NaPd₂ (Fd-3m, cubic) by r2SCAN => conventional cell volume (Z = 8) 425.0 Å³, volume per atom 17.71 Å³
CoPZr₂ (P2₁/m, monoclinic) by MACE-MPA-0 (machine-learned potential) => volume of the unit cell 132.5 Å³, number of formula units Z 2
Hg₄Mg₂Se₅Te (P3m1, trigonal) by PET-OMat-S (machine-learned potential) => unit cell volume 366.2 Å³, number of atoms in the cell 12
TiNbO4 (Cmmm) by RPBE => unit cell volume (12 atoms) 138.8 Å³, volume per atom 11.56 Å³
δ′-NNb by PBEsol => volume of the conventional unit cell 41.69 Å³, number of atoms in the cell 4, volume per atom 10.42 Å³
MgSnP2 (I-42d) by r2SCAN => conventional cell volume (Z = 4) 399.5 Å³
BaHfAs2O8 (C2/m) by HSE06 => volume of the unit cell (Z = 2) 387.1 Å³, volume per atom 16.13 Å³
GaTi₃ (Pmmn, orthorhombic) by CHGNet 0.3.0 (machine-learned potential) => unit-cell volume 131.1 Å³, number of atoms in the cell 8, volume per atom 16.38 Å³